DFT results

Within r2SCAN meta-GGA, Fe$_{8}$Co$_{2}$Ge (space group C2/m) is found to have a magnetization of 2.24 T and an electron spin polarisation at ε$_{F}$ of -34 %. Within r2SCAN meta-GGA, NiPt$_{3}$Zn (space group C2/m) is found to have a magnetization of 0.19 T and an electron spin polarisation at ε$_{F}$ of -30 %. Within r²SCAN+rVV10, Eu$_{2}$CdP$_{2}$ (space group Cmc2$_{1}$) is found to have a magnetization of 1.32 T and an electron spin polarisation at ε$_{F}$ of 100 %. Li3CeBi2S6 (space group C2/m) was studied in r2SCAN meta-GGA, where its magnetization equals 0.044 T. Within r2SCAN meta-GGA, CaLa2RuO6 (space group P21/c) is found to have a magnetization of 0.17 T. Within r2SCAN meta-GGA, Co$_{3}$Ni$_{2}$ (space group R$\bar{3}$m) is found to have a magnetization of 1.51 T and an electron spin polarisation at ε$_{F}$ of -67 %. As measured, Ni0.4Co0.6 (alloy, fcc, Fm-3m) has a saturation magnetisation of 1.4 T. Within r2SCAN meta-GGA, NiRhPd$_{4}$ (space group C2/m) is found to have a magnetization of 0.48 T and an electron spin polarisation at ε$_{F}$ of -49 %. Within r2SCAN meta-GGA, Hf$_{6}$MnSn$_{2}$ (space group P$\bar{6}$2m) is found to have a magnetization of 0.16 T and an electron spin polarisation at ε$_{F}$ of 27 %. Within r²SCAN+U, PbVWO$_{6}$ (space group C2) is found to have a magnetization of 0.095 T. Within r2SCAN meta-GGA, CoCr2Se4 (space group Fd-3m) is found to have a magnetization of 0.25 T. Within r2SCAN meta-GGA, CrMnFe$_{2}$ (space group P4mm) is found to have a magnetization of 1.28 T and an electron spin polarisation at ε$_{F}$ of -22 %. Ta$_{4}$Fe$_{3}$Ru (space group P4/mmm) was studied in r2SCAN meta-GGA, where its magnetization equals 0.37 T and its electron spin polarisation at ε$_{F}$ equals 50 %.